r2SCAN predicts that Y3Zn9Sn2 [Immm] has a minimum Zn–Zn interatomic distance of 2.42 Å, a nearest-neighbour Zn–Sn distance of 2.66 Å and a nearest-neighbour Y–Zn distance of 3.04 Å. r2SCAN predicts that RbInCr2O8 [C2/m] has a nearest-neighbour Cr–O distance of 1.60 Å, a nearest-neighbour In–O distance of 2.14 Å and a nearest-neighbour Rb–O distance of 2.93 Å. r2SCAN+rVV10 predicts that KUAu₂Sb₂ [P3̄m1, no. 164] has a nearest-neighbour Au–Sb distance of 2.72 Å, a nearest-neighbour U–Au distance of 3.14 Å and a nearest-neighbour K–Sb distance of 3.60 Å. r2SCAN predicts that Ti₄Cr₂Ga₃C₃ [C2/c, no. 15] has a nearest-neighbour Cr–C distance of 2.01 Å, a nearest-neighbour Ti–C distance of 2.09 Å and a nearest-neighbour Cr–Ga distance of 2.71 Å. r2SCAN+U gives Cu₂CoF₆ [Cc, no. 9] a nearest-neighbour Cu–F distance of 1.84 Å and a nearest-neighbour Co–F distance of 1.97 Å. r2SCAN+rVV10 predicts that Ag₃ZrS₄ [P4̄3m, no. 215] has a nearest-neighbour Zr–S distance of 2.42 Å and a nearest-neighbour Ag–S distance of 2.56 Å. r2SCAN+rVV10 predicts that Cs₃Eu₄Cl₁₂ [Im3̄, no. 204] has a nearest-neighbour Eu–Cl distance of 2.79 Å and a nearest-neighbour Cs–Cl distance of 3.58 Å. r2SCAN predicts that Sc₃Rh₂Ag [P4/mmm, no. 123] has a nearest-neighbour Sc–Rh distance of 2.77 Å and a nearest-neighbour Sc–Ag distance of 2.98 Å. r2SCAN+rVV10 predicts that C₁₄H₁₂Cl₆Si₂ [P1̄, no. 2] has a nearest-neighbour C–H distance of 1.08 Å, a minimum C–C interatomic distance of 1.39 Å, a nearest-neighbour Si–C distance of 1.88 Å and a nearest-neighbour Si–Cl distance of 2.04 Å. r2SCAN+rVV10 gives Cu₂AlBr₆ [Ibam, no. 72] a nearest-neighbour Al–Br distance of 2.32 Å and a nearest-neighbour Cu–Br distance of 2.34 Å. r2SCAN predicts that Fe₄Ir₅Zn [P4/mmm, no. 123] has a nearest-neighbour Fe–Ir distance of 2.57 Å and a nearest-neighbour Ir–Zn distance of 2.60 Å. r2SCAN+rVV10 gives Bi₃IrS₆ [P2₁/m, no. 11] a nearest-neighbour Ir–S distance of 2.34 Å and a nearest-neighbour Bi–S distance of 2.58 Å. r2SCAN gives Sc₄HfIr₅ [P4/mmm, no. 123] a nearest-neighbour Sc–Ir distance of 2.76 Å and a nearest-neighbour Hf–Ir distance of 2.79 Å. r2SCAN+rVV10 predicts that RbNaThSe₃ [P2₁/m, no. 11] has a nearest-neighbour Th–Se distance of 2.77 Å, a nearest-neighbour Na–Se distance of 2.93 Å and a nearest-neighbour Rb–Se distance of 3.30 Å. r2SCAN predicts that SrY₂Ge₂ [P4/mbm, no. 127] has a minimum Ge–Ge interatomic distance of 2.54 Å, a nearest-neighbour Sr–Ge distance of 3.13 Å and a nearest-neighbour Y–Ge distance of 3.17 Å. r2SCAN+rVV10 predicts that CsKHgS₂ [Cmme, no. 67] has a nearest-neighbour Hg–S distance of 2.33 Å, a nearest-neighbour K–S distance of 3.08 Å and a nearest-neighbour Cs–S distance of 3.55 Å.